First-principles data

Compound	Space group	Method	Result
KP2N3F2	Pnc2	r²SCAN	magnetic moment per formula unit 0.00 μB
Ca2Pt6B	Fm-3m	r²SCAN	magnetic moment 0.00 μB per formula unit